First-principles data

| formula | symmetry | theory | result |
|---|---|---|---|
| HfCuTlSe₃ | Cmcm, #63 | HSE06 | calculated min. direct gap 1.27 eV |
| SnFr₃Br₅ | Pnma, #62 | HSE06 | calculated min. direct gap 3.94 eV |
| rubidium magnesium triiodide | P6₃/mmc, #194 | r2SCAN+rVV10 | calculated min. direct gap 3.50 eV |
| ReFeCoO₆ | P4₂nm, #102 | r2SCAN+U | calculated min. direct gap 1.40 eV |
| TcWNa₂O₆ | C2/m, #12 | HSE06 | calculated min. direct gap 1.51 eV; volumetric mass density 6.25 g cm⁻³ |
| HfIn₂Cl₆ | Fm3̄m, #225 | HSE06 | calculated min. direct gap 4.27 eV |
| BeSr₂N₂ | I4/mmm, #139 | HSE06 | calculated min. direct gap 1.83 eV |
| HfNaRbF₆ | P4/nmm, #129 | PBEsol | calculated min. direct gap 7.24 eV |